DFT results

At the r²SCAN+U level, BaMn3(P2O7)2 (P21/c) (at 300 K) shows a frequency below which heat is carried in 100 nm grains (50%) of 56 cm-1 and a frequency below which heat is carried in 100 nm grains (90%) of 186 cm-1.
At the r²SCAN+rVV10 shifted to the HSE06 gap level, I₁₀La₆Os (No. 2) shows a refractive index at long wavelengths of 2.61, an electronic permittivity of 6.83, a refractive index at 589 nm of 2.23, a birefringence at long wavelengths of 0.203, a birefringence at 589 nm of 0.426 and an onset of direct absorption at 1 per μm of 0.80 eV.
At the PBEsol + SOC level, Ca₂Pt₃Si₄Zn (No. 115) shows a plasma energy of 4.9 eV, a root mean square Fermi speed of 0.63 ×10⁶ m/s, a coupling weighted logarithmic mean phonon energy of 13 meV, a coupling weighted root mean square phonon energy of 21 meV, a lambda times mean square phonon energy of 240 meV² and a phonon energy below which half of lambda lies of 10 meV.
According to r²SCAN, Ba₅Bi₃O (No. 69) (temperature: 300) has a lattice thermal conductivity in its best direction at 300 K by the Boltzmann equation in r2SCAN of 0.58 W/(m K), a mean lattice thermal conductivity with one isotope of each element at 300 K by the Boltzmann equation in r2SCAN of 0.52 W/(m K), a share of the heat-carrying phonons' scattering that is by four-phonon collisions at 300 K by the Boltzmann equation in r2SCAN of 19.1 %, a free path beyond which half of the heat is carried at 300 K by the Boltzmann equation in r2SCAN of 10.7 nm, a lattice thermal conductivity along a at 300 K by the Boltzmann equation in r2SCAN of 0.58 W/(m K) and a lattice thermal conductivity along b at 300 K by the Boltzmann equation in r2SCAN of 0.46 W/(m K).
According to HSE, a random mixed crystal of CuAlₓSc₁₋ₓO₂ (x = 0.9) (No. 166) has a computed band gap with spin-orbit coupling of 3.51 eV, a computed least direct gap of 3.80 eV and a computed gap bowing of 0.64 eV.
According to r²SCAN with HSE06 band edges, a missing oxygen atom (VO) in I₃O₉Tl₂ (No. 2) (Wyckoff position 2i (0.41, 0.2, 0.41), chemical potentials set by the decomposition products) (remark: further charges may be stable; From another starting structure this defect rearranged the whole cell, so a lower form exists, its energies are upper limits, and its levels may be wrong) has a formation energy with Fermi level in mid gap of 1.39 eV.
According to r²SCAN+rVV10, BaSr5Te6 (C2/m) has a mean on site force constant (Ba) of 71 N/m, a mean on site force constant (Sr) of 60 N/m and a mean on site force constant (Te) of 65 N/m.
According to mBJ, AlKO₄Si (No. 82) ((001) biaxial strain, ε = -1.5%) has a median energy of the optical transitions of 16.79 eV.
According to r²SCAN, Ca₃Ge₃Rh (No. 63) has a states at the Fermi level per eV per atom of its element (Ca 3d) of 0.28, a states at the Fermi level per eV per atom of its element (Rh 4d) of 0.88, a states at the Fermi level per eV per atom of its element (Ge 4s) of 0.016 and a states at the Fermi level per eV per atom of its element (Ge 4p) of 0.48.
According to r²SCAN+U, MnNiO₆Sb (No. 163) has a quadrupole coupling size (Mn) of 7.93 MHz, a highest NQR line (Mn) of 2.38 MHz, a field gradient Vzz (Sb) of 6.61 ×10²¹ V/m², a field gradient's asymmetry (Sb) of 0.00, a quadrupole coupling size (Sb) of 86.9 MHz and a highest NQR line (Sb) of 26.1 MHz.
According to r²SCAN, Hf2VPt (P4/mmm) has a mean spins with what they induce (V) of 1.94 μB.
At the r²SCAN level, ilmenite-type potassium metaantimonate (300 K) shows a median speed (heat carriers along the worst direction) of 1.9 km/s and a median lifetime (heat carriers along the worst direction) of 14 ps.
According to r²SCAN, C15 Co₂Sc (non-spin-polarized) has a bulk modulus of 177 GPa.
At the HSE level, MgMn₂O₁₂Sb₄ (No. 1) shows a computed least direct gap of 2.90 eV and a computed band gap with spin-orbit coupling of 2.72 eV.
According to r²SCAN+rVV10 with HSE06 band edges, orthorhombic RuAs₂(010) with a high-temperature BaSiO₃(001) overlayer has a valence offset (film less substrate) of -1.67 eV and a conduction offset (film less substrate) of 3.79 eV.
At the r²SCAN level, Fe₄NbZr (No. 164) shows a magnetisation of 1.10 T and a spin polarisation at Fermi level of 30 %.
According to r²SCAN, Na₃Se₆Ti₂V (No. 12) has a mean Bader basin volume (Na) of 9.3 Å³, a mean Bader basin volume (Ti) of 10.3 Å³, a mean Bader basin volume (V) of 11.6 Å³ and a mean Bader basin volume (Se) of 32.3 Å³.
According to GGA-PBEsol, a neutral Au vacancy (site 6 of 7) in Au13Cu3 (Amm2) (32-atom cell, Cu-rich) has a formation energy of 0.73 eV.
At the r²SCAN level, Cu₆Ga₂Zn (No. 12) shows an elastic constant (C11) of 207 GPa, an elastic constant (C12) of 130 GPa, an elastic constant (C13) of 90.5 GPa, an elastic constant (C22) of 182 GPa, an elastic constant (C23) of 113 GPa and an elastic constant (C33) of 219 GPa.
At the LDA level, Ca₅MgSSe₅ (No. 8) shows a hole mass (harmonic mean over directions) of 0.377 m_e and an energy of mixing from Mg6SSe5 and Ca6SSe5 in the C2/m structure of 17.60 meV/atom.
At the r²SCAN+rVV10 level, BrI₂Pa (No. 44) shows a net magnetic moment of 0.00 μB/atom.
According to r²SCAN+U, CrF₈In₂ (No. 12) has an electron density of states mass of 0.33 m_e, an effective density of conduction states at 300 K of 4.7e+18 per cm³, a distance to the next conduction band of its spin of 1.87 eV, a distance to the conduction bottom of the other spin of 0.17 eV, a hole mass of 3.6 m_e and a hole density of states mass of 5.4 m_e.
According to r²SCAN + SOC, Ca₂Cl₈MgSn (No. 10) has a valence spin splitting of 0.00 meV, a valence spin splitting coefficient α of 0.00 eV Å, a conduction spin splitting of 0.00 meV and a conduction spin splitting coefficient α of 0.00 eV Å.
At the GGA-PBEsol level, VPd5Si (P4/mmm) shows a formation energy of -0.47 eV/atom.